Crystal  Space group  Functional  Result
TaNiP  Pnma  r2SCAN  width of the hyperbolic range of photon energy 0.00 eV; chroma C* 3; lightness L* 75; redness a* 0.00; yellowness b* 3; least plasma energy over polarisations 2.30 eV
SrInSn2  I4/mcm  r²SCAN+rVV10  width of the hyperbolic range of photon energy 0.00 eV; chroma C* 1; lightness L* 86; redness a* 1; yellowness b* 1; least plasma energy over polarisations 3.31 eV
CaPb2PdO6  Cmmm  r2SCAN  width of the hyperbolic range of photon energy 0.00 eV; chroma C* 2; lightness L* 56; redness a* -1; yellowness b* 2; share of sunlight that a flat surface absorbs 77 %
ThNiSi  P63/mmc  r2SCAN  width of the hyperbolic range of photon energy 0.00 eV; chroma C* 4; lightness L* 75; redness a* 3; yellowness b* -3; least plasma energy over polarisations 1.95 eV
CaBi2  Cmcm  r²SCAN+rVV10  width of the hyperbolic range of photon energy 0.46 eV; chroma C* 5; lightness L* 80; redness a* 5; yellowness b* 1; least plasma energy over polarisations 1.81 eV
YOs2SiC  Cmcm  r2SCAN  width of the hyperbolic range of photon energy 0.00 eV; chroma C* 3; lightness L* 74; redness a* 2; yellowness b* 2; least plasma energy over polarisations 2.46 eV
BaZnAsP  P4/nmm  r²SCAN+rVV10  width of the hyperbolic range of photon energy 1.43 eV; chroma C* 8; lightness L* 56; redness a* 3; yellowness b* -7; least plasma energy over polarisations 0.10 eV
dibarium nitride  R-3m  r²SCAN+D3  width of the hyperbolic range of photon energy 0.32 eV; chroma C* 5; lightness L* 60; redness a* -4; yellowness b* -3; least plasma energy over polarisations 0.69 eV
Ti3Pd8In5  Pm-3m  r2SCAN  width of the hyperbolic range of photon energy 0.00 eV; chroma C* 8; lightness L* 77; redness a* -3; yellowness b* 7; least plasma energy over polarisations 4.06 eV